compound, symmetry, functional, calculated Eg^QP (G₀W₀) [eV]
CsAs₄O₆I, #191, G0W0@r²SCAN, 4.55